r2SCAN predicts that BaCuSb [P6_3/mmc] has a density of 6.11 g/cm³, an energy above the lowest-energy combination of other phases of -19 meV/atom and an atomisation energy per atom of 3.67 eV/atom.
r2SCAN gives CrGa2MoO6 [R3] an enthalpy of formation of -2.04 eV/atom.
HSE06 gives elpasolite Cs2F6KY a theoretical energy gap of 8.91 eV.
PBE gives the (111) surface of C [Fd-3m] (16.4 Å film, hydrogen-capped) a surface IP of 3.58 eV.
Experiment gives Ba(OH)2(H2O) (phase not stated) a density of 3.743 g/cm³ (powder, relative density). r2SCAN+rVV10 gives Ba(OH)2·H2O [Pm] a density of 3.72 g/cm³, an energy above the lowest-energy combination of other phases of 56 meV/atom and an atomisation energy per atom of 4.12 eV/atom.
r2SCAN with independent particles and HSE06's gap, where absorption reaches 1 per μm predicts that gamma-gallium monoselenide has a threshold energy hν for an absorption coefficient of 1 per micron of 2.25 eV.
r2SCAN gives L11 CuPt ((0001) plane strained biaxially by +3%, remaining dimensions unchanged) a min. optical phonon freq. at Γ (imag. as negative) of 107.1 cm-1.
rev-vdW-DF2 predicts that Tl2BrF [I-4m2] has a volume of 29.3 Å^3/atom.